DFT results

Task: estimate the PBEsol+DMFT result for the (0 1 0) surface plane of TlNi3O6 (space group #12) (4.2 Å thick).
Answer: Sommerfeld parameter γ 20.80 mJ/(mol K²)

Task: estimate the DFT (r2SCAN) result for ordered IrGe0.25Si0.75 (space group #6).
Answer: energy above the convex hull 20 meV per atom, crystal binding energy relative to isolated atoms 6.42 eV atom⁻¹, D(EF) 0.46 per eV per atom, bare electronic specific heat coefficient γ 2.18 mJ/(mol K²), calculated density 13.22 g/cc and formation enthalpy with spin-orbit coupling -0.599 eV atom⁻¹

Q: What does r²SCAN+rVV10 give for 49.6B2O3·37.4SiO2·13Y2O3 glass (remark: a learned potential made the glass)?
A: The S_vib at T = 300 K is 1.71 k_B per atom and the E_ZPE is 113 meV per atom.

Task: estimate the r²SCAN+rVV10 result for Sb17Se83 glass.
Answer: S_vib at T = 300 K 5.42 k_B per atom and E_ZPE 22.9 meV per atom

Q: What does PBEsol+DMFT give for Co2Ni3 (space group #12)?
A: The Sommerfeld parameter γ is 121.50 mJ/(mol K²).

Q: What does DFT (r2SCAN) give for La2Ce2H9 (space group #139)?
A: The energy above the convex hull is 0.0 meV per atom, the crystal binding energy relative to isolated atoms is 3.54 eV atom⁻¹, the D(EF) is 0.22 per eV per atom, the bare electronic specific heat coefficient γ is 6.8 mJ/(mol K²) and the calculated density is 5.39 g/cc.

Task: estimate the DFT (r2SCAN) result for Ba2PdGa4Ge3 (space group P-4m2).
Answer: energy above the convex hull 85 meV per atom, crystal binding energy relative to isolated atoms 3.60 eV atom⁻¹, D(EF) 0.32 per eV per atom, bare electronic specific heat coefficient γ 7.6 mJ/(mol K²) and calculated density 6.50 g/cc

Task: estimate the DFT (r2SCAN) result for NaYbSe2 (space group #166).
Answer: energy above the convex hull 11 meV per atom, crystal binding energy relative to isolated atoms 3.80 eV atom⁻¹, D(EF) 0.75 per eV per atom, bare electronic specific heat coefficient γ 7.04 mJ/(mol K²), calculated density 5.86 g/cc and formation enthalpy with spin-orbit coupling -1.785 eV atom⁻¹

Task: estimate the PBEsol+DMFT at 600 K with a fixed double counting result for TiTa4 (space group #12).
Answer: relative DMFT spectral weight of the magnetic ions at the poorer gap edge (taken as 0 for no gap or a gap set by a wide band) 0.00 % and electronic heat capacity coefficient by DMFT 21.60 mJ/(mol K²)

Q: What does DFT (r2SCAN) give for BaPt2GaGe (space group #129)?
A: The energy above the convex hull is 61 meV per atom, the crystal binding energy relative to isolated atoms is 4.86 eV atom⁻¹, the D(EF) is 0.62 per eV per atom, the bare electronic specific heat coefficient γ is 7.30 mJ/(mol K²), the calculated density is 10.57 g/cc and the formation enthalpy with spin-orbit coupling is -0.810 eV atom⁻¹.

Task: estimate the DFT (r2SCAN) result for La2RhSi2 (space group #12).
Answer: energy above the convex hull 57 meV per atom, crystal binding energy relative to isolated atoms 5.43 eV atom⁻¹, D(EF) 0.48 per eV per atom, bare electronic specific heat coefficient γ 5.70 mJ/(mol K²) and calculated density 6.32 g/cc

Q: What does PBEsol+DMFT give for the (1 1 0) surface plane of TiWMoAl (space group #216) (4.4 Å thick)?
A: The Sommerfeld parameter γ is 16.200 mJ/(mol K²).

Task: estimate the PBEsol+DMFT result for V2Mo2SeTe7 (space group #156) (in the unit cell of W2Mo2SeTe7).
Answer: Sommerfeld parameter γ 40.94 mJ/(mol K²)

Task: estimate the DFT (r2SCAN) result for Sr6RhRu2O12 (space group #12).
Answer: energy above the convex hull 0.0 meV per atom, crystal binding energy relative to isolated atoms 5.32 eV atom⁻¹, D(EF) 0.08 per eV per atom, bare electronic specific heat coefficient γ 4.0 mJ/(mol K²) and calculated density 5.90 g/cc

Task: estimate the DFT (r2SCAN) result for BaCaRhIn2 (space group #123).
Answer: energy above the convex hull 77 meV per atom, crystal binding energy relative to isolated atoms 3.39 eV atom⁻¹, D(EF) 0.65 per eV per atom, bare electronic specific heat coefficient γ 7.65 mJ/(mol K²) and calculated density 5.76 g/cc

Q: What does DFT (r2SCAN) give for Sc3Co2Ge4 (space group #12)?
A: The energy above the convex hull is 0.0 meV per atom, the crystal binding energy relative to isolated atoms is 4.78 eV atom⁻¹, the D(EF) is 0.53 per eV per atom, the bare electronic specific heat coefficient γ is 11.25 mJ/(mol K²) and the calculated density is 6.09 g/cc.

Task: estimate the DFT (r2SCAN) result for ScNbNi4Al2 (space group #123).
Answer: energy above the convex hull 0.0 meV per atom, crystal binding energy relative to isolated atoms 5.09 eV atom⁻¹, D(EF) 0.68 per eV per atom, bare electronic specific heat coefficient γ 12.72 mJ/(mol K²) and calculated density 6.60 g/cc

Task: estimate the DFT (r2SCAN) result for Cr4Se3S3 (space group R3).
Answer: vibrational entropy at 50 K 17 J/(mol K), vibrational entropy at 100 K 72 J/(mol K), vibrational entropy at 200 K 187 J/(mol K), vibrational entropy at 298 K 272 J/(mol K), vibrational entropy at 600 K 437 J/(mol K) and vibrational entropy at 1000 K 563 J/(mol K)

Q: What does PET-MAD, harmonic, on a structure that the potential relaxed and DFT didn't give for ZrC2N4 (space group #60)?
A: The MLIP ratio of the top to the bottom of the first phonon gap (1 if gapless) is 1.05, the vibrational zero-point energy calculated with a machine learning force field is 126.6 meV per atom and the S_vib (298 K, MLIP) is 80.5 J/(mol K).

Q: What does DFT (r2SCAN) give for YScZn (space group #129)?
A: The energy above the convex hull is 40 meV per atom, the crystal binding energy relative to isolated atoms is 3.45 eV atom⁻¹, the D(EF) is 0.50 per eV per atom, the bare electronic specific heat coefficient γ is 3.54 mJ/(mol K²) and the calculated density is 4.61 g/cc.

Task: estimate the PBEsol+DMFT result for NbIr4 (space group #87).
Answer: Sommerfeld parameter γ 9.640 mJ/(mol K²)

Q: What does DFT (r2SCAN) give for glassy Co73Zr9Ge13B5 (remark: a learned potential made the glass)?
A: The S_vib at T = 300 K is 3.64 k_B per atom and the E_ZPE is 37.3 meV per atom.

Task: estimate the DFT (r2SCAN) result for ZrBe2 (space group #191).
Answer: energy above the convex hull 23 meV per atom, crystal binding energy relative to isolated atoms 4.62 eV atom⁻¹, D(EF) 0.56 per eV per atom, bare electronic specific heat coefficient γ 3.96 mJ/(mol K²) and calculated density 4.43 g/cc
Experiment gives it a density of 4.429 g/cm³ (X-ray density).

Q: What does r²SCAN, harmonic give for NaBC (space group #194)?
A: The ratio of upper to lower edge energy of the lowest-energy phonon gap with the r2SCAN meta-GGA (taken as 1 if gapless) is 1, the DFT-r2SCAN zero point energy is 104.3 meV per atom and the DFT (r2SCAN) vibrational entropy at T = 298 K is 35.4 J/(mol K).

Q: What does r²SCAN+rVV10 give for 71.8HfO2·28.2Nb2O5 glass (remark: a learned potential made the glass)?
A: The S_vib at T = 300 K is 2.39 k_B per atom and the E_ZPE is 69.9 meV per atom.

Q: What does PBEsol+DMFT give for infinite-layer SrCuO2 (+6.75% [110]/[001] shear strain)?
A: The Sommerfeld parameter γ is 2.780 mJ/(mol K²).

Task: estimate the PET-OMAD-S (machine-learned potential) result for cubic SrF2 (space group #225) (initial structure: Pnma) (remark: doubtful: a label or description may not fit the structure that was computed).
Answer: entropy at 298.15 K 83.79 J/(mol K)
Experimentally, it has a standard entropy of 82 J/(mol K) (cubic).

Q: What does DFT (r2SCAN) give for Cu2MgInS4 (space group #121)?
A: The energy above the convex hull is 49 meV per atom, the crystal binding energy relative to isolated atoms is 3.74 eV atom⁻¹, the D(EF) is 0.65 per eV per atom, the bare electronic specific heat coefficient γ is 12.16 mJ/(mol K²) and the calculated density is 3.97 g/cc.

Q: What does r²SCAN+rVV10 give for Si0.68Ca0.32O1.16N0.347 glass (remark: a learned potential made the glass)?
A: The S_vib at T = 300 K is 1.83 k_B per atom and the E_ZPE is 93.9 meV per atom.

Task: estimate the r²SCAN+U result for TiV2MoO6 (space group #146).
Answer: vibrational entropy at 50 K 5 J/(mol K), vibrational entropy at 100 K 29 J/(mol K), vibrational entropy at 200 K 101 J/(mol K), vibrational entropy at 298 K 168 J/(mol K), vibrational entropy at 600 K 318 J/(mol K) and vibrational entropy at 1000 K 440 J/(mol K)

Task: estimate the DFT (r2SCAN) result for ScZr2Co (space group #99).
Answer: energy above the convex hull 46 meV per atom, crystal binding energy relative to isolated atoms 5.17 eV atom⁻¹, D(EF) 0.74 per eV per atom, bare electronic specific heat coefficient γ 7.00 mJ/(mol K²) and calculated density 5.92 g/cc

Task: estimate the r²SCAN+rVV10 result for CuC5O2N2H3Br (space group #26).
Answer: energy above the convex hull 249 meV per atom, crystal binding energy relative to isolated atoms 5.01 eV atom⁻¹, D(EF) 0.12 per eV per atom, bare electronic specific heat coefficient γ 3.8 mJ/(mol K²) and calculated density 2.64 g/cc